Calculated properties

Task: estimate the HSE06 with spin-orbit coupling result for MgBeSi2P4 (I-4, #82).
Answer: density-of-states mass of the n side's electrons 0.38 mₑ and calculated excess of its least direct gap over that gap 0.00 eV